According to DFT (PBEsol), MnCo₂Ga₃ (space group P4/mmm) (remark: without LO-TO splitting) has a highest Γ-point phonon frequency of 263 cm^-1.

According to r²SCAN+rVV10, melt-quenched amorphous In₁₉Sb₁₉Ge₁₃Se₄₉ (remark: a learned potential made the glass) has an electronic dielectric constant εel of 13.1 and an ε(0) of 26.3.